Computed values

CrFe2Co (space group I-4m2, no. 119) was studied in GGA-PBEsol (remark: doubtful), where its cell volume V equals 81.95 Å³, its number of formula units Z equals 2 and its volume per atom equals 10.24 Å³.